Calculated properties

compound & symmetry & functional & remark & result \\
\hline
ScCl3 & R-3 & B3LYP & it relaxed far from the starting structure & cell volume (hexagonal axes) 1073 Å³; number of atoms in the cell 24 \\
Zr2Si & Pnma & DFT (r2SCAN) & - & cell volume 238.1 Å³; number of formula units Z 4 \\